According to hybrid DFT (HSE06), CuLaGe (P6̄m2) (biaxial ε_∥ = +0.75%, (0001) plane) has a lowest zone-centre optic mode frequency (negative when imaginary) of 95.46 1/cm.
At the PET-OMat-S (machine-learned potential) level, ordered BeZn₀.₅Hg₀.₅Se₂ (I4̄) shows a lowest zone-centre optic mode frequency (negative when imaginary) of 55.23 1/cm.
At the DFT-PBEsol level, CdS (P4₂/mnm) shows a lowest zone-centre optic mode frequency (negative when imaginary) of 18.43 1/cm, an average lattice thermal conductivity at 300 K of 6.463 W/m-K, a phonon thermal conductivity perpendicular to the c-axis at 300 K of 5.787 W/m-K, a lattice thermal conductivity parallel to c (300 K) of 7.816 W/m-K and an isotopically pure lattice thermal conductivity κ_pure at 300 K, averaged over x, y and z of 6.632 W/m-K. When CdS (greenockite, P63mc) is measured, the thermal conductivity is 14 W/(m K) (in the basal plane) and the thermal conductivity is 16 W/(m K) (along c). When CdS (phase not stated) is measured, the thermal conductivity is 0.16 W/(cm K) (300 K, lattice part).
At the DFT-PBEsol level, YLa₂Al (P4/mmm) (in the unit cell of MgLa₂Y) shows a lowest zone-centre optic mode frequency (negative when imaginary) of -35.21 1/cm.
At the PET-OMat-S (machine-learned potential) level, FePbF6 (Fm-3m) shows a lowest zone-centre optic mode frequency (negative when imaginary) of -27.10 1/cm.
At the DFT (LDA) level, ZrTe (P4/nmm) (+2.4% biaxial strain in the (001) plane, other dimensions held) (remark: doubtful) shows a lowest zone-centre optic mode frequency (negative when imaginary) of 43.80 1/cm.
According to PET-OMAD-S (machine-learned potential), MgBa₂SeO₆ (Fm3̄m) has a lowest zone-centre optic mode frequency (negative when imaginary) of 130.9 1/cm, an average lattice thermal conductivity at 300 K of 7.936 W/m-K and an isotopically pure lattice thermal conductivity κ_pure at 300 K, averaged over x, y and z of 8.030 W/m-K.
According to hybrid DFT (HSE06), Y2La2ON3 (Pm) has a lowest zone-centre optic mode frequency (negative when imaginary) of 104.4 1/cm.
According to DFT (r2SCAN), Ti₃N (P6₃22) has a lowest zone-centre optic mode frequency (negative when imaginary) of 138.0 1/cm.
At the DFT-PBEsol level, ordered SrLuCuSe₁.₅S₁.₅ (Cm) (+3% strain along the [010] axis, no transverse cell relaxation) shows a lowest zone-centre optic mode frequency (negative when imaginary) of 48.98 1/cm, a mean electronic dielectric constant ε_∞ of 7.391 and a directionally averaged long-wavelength refractive index of 2.719.
According to DFT (r2SCAN), ordered AlP₀.₂₅As₀.₅Sb₀.₂₅ (R3m) (P = 6 GPa) has a lowest zone-centre optic mode frequency (negative when imaginary) of 47.61 1/cm, an average lattice thermal conductivity at 300 K of 31.79 W/m-K, a phonon thermal conductivity perpendicular to the c-axis at 300 K of 38.56 W/m-K and an isotopically pure lattice thermal conductivity κ_pure at 300 K, averaged over x, y and z of 32.07 W/m-K.
At the HSE12 level, Sc3As2S (P-3m1) (+3.6% biaxial strain in the (0001) plane) shows a lowest zone-centre optic mode frequency (negative when imaginary) of 111.1 1/cm.
At the hybrid DFT (HSE06) level, Ba2Sb (Fm-3m) shows a lowest zone-centre optic mode frequency (negative when imaginary) of 79.16 1/cm.
According to hybrid DFT (HSE06), Bi₃GaHf₂ (P4̄m2) (P = 3 GPa) has a lowest zone-centre optic mode frequency (negative when imaginary) of 63.18 1/cm.
At the DFT-PBEsol level, ordered Al₀.₇₅In₀.₂₅P₀.₂₅As₀.₂₅Sb₀.₅ (Amm2) shows a lowest zone-centre optic mode frequency (negative when imaginary) of 49.34 1/cm.
According to DFT (r2SCAN), SnCuAu₂ (R3m) (biaxial ε_∥ = -1%, (101̄0) plane) has a lowest zone-centre optic mode frequency (negative when imaginary) of 69.94 1/cm.
At the DFT (r2SCAN) level, Li2CdSnBr6 (R3) (+1.5% biaxial strain in the (10-10) plane) shows a lowest zone-centre optic mode frequency (negative when imaginary) of 46.73 1/cm.
At the hybrid DFT (HSE06) level, MgCd5Te6 (C222) (+4.5% shear strain between [010] and [001]) shows a lowest zone-centre optic mode frequency (negative when imaginary) of 37.68 1/cm.
According to r2SCAN+D4, LiSr2CuO4 (P4/mmm) (on the lattice of LiSr2AgO4) has a lowest zone-centre optic mode frequency (negative when imaginary) of 52.60 1/cm.
At the DFT (LDA) level, AgY₂Cd (P4/mmm) shows a lowest zone-centre optic mode frequency (negative when imaginary) of 77.08 1/cm.
At the SG4 level, chalcopyrite CdSnAs2 (I-42d) (+3% uniaxial strain along [110]) shows a lowest zone-centre optic mode frequency (negative when imaginary) of 35.92 1/cm.
At the GFN1-xTB (tight binding) level, zinc-blende Si₀.₅Ge₀.₅ (+2.25% [110] uniaxial strain) shows a lowest zone-centre optic mode frequency (negative when imaginary) of 319.1 1/cm.
According to DFT-PBEsol, AlYN₂ (P3m1) has a lowest zone-centre optic mode frequency (negative when imaginary) of 169.9 1/cm, a mean electronic dielectric constant ε_∞ of 6.255, an average lattice thermal conductivity at 300 K of 22.61 W/m-K, a phonon thermal conductivity perpendicular to the c-axis at 300 K of 24.16 W/m-K, a lattice thermal conductivity parallel to c (300 K) of 19.49 W/m-K and an isotopically pure lattice thermal conductivity κ_pure at 300 K, averaged over x, y and z of 22.61 W/m-K.
At the rVV10 level, RaGa2H6 (R3m) shows a lowest zone-centre optic mode frequency (negative when imaginary) of -286.0 1/cm.
At the DFT-PBEsol level, CuTi₅ (Cmmm) (in the unit cell of V₅Cu) shows a lowest zone-centre optic mode frequency (negative when imaginary) of 139.8 1/cm.
According to PET-MAD-S 1.6 (machine-learned potential), Mo4MgGeC2 (P-6m2) has a lowest zone-centre optic mode frequency (negative when imaginary) of 69.78 1/cm.
According to DFT-PBEsol, ordered Mg₀.₇₅Zn₀.₂₅Se (P4̄3m) has a lowest zone-centre optic mode frequency (negative when imaginary) of 71.03 1/cm, a mean electronic dielectric constant ε_∞ of 5.340, a directionally averaged long-wavelength refractive index of 2.311 and a signed birefringence (n_ε − n_ω) of 0.000.
According to PBEsol+D3(BJ), BiNO2F6 (Cmmm) (remark: doubtful: it relaxed to a cell whose proportions differ from the given one's by over 8%) has a lowest zone-centre optic mode frequency (negative when imaginary) of -43.81 1/cm.
At the DFT (r2SCAN) level, WNiO₄ (P2/c) ((001)-plane biaxial strain: +2%, cell clamped out of plane) (remark: not the ground state) shows a lowest zone-centre optic mode frequency (negative when imaginary) of 87.35 1/cm.
At the PET-OMat-S (machine-learned potential) level, ordered Ga₀.₅Al₀.₅Sb (Pmn2₁) shows a lowest zone-centre optic mode frequency (negative when imaginary) of 44.14 1/cm, an average lattice thermal conductivity at 300 K of 23.83 W/m-K and an isotopically pure lattice thermal conductivity κ_pure at 300 K, averaged over x, y and z of 24.19 W/m-K.
At the hybrid DFT (HSE06) level, Lu4PAsBiSb (P2/m) shows a lowest zone-centre optic mode frequency (negative when imaginary) of 58.51 1/cm.
According to HSE12s, InGaPBi (P3m1) has a lowest zone-centre optic mode frequency (negative when imaginary) of 41.33 1/cm.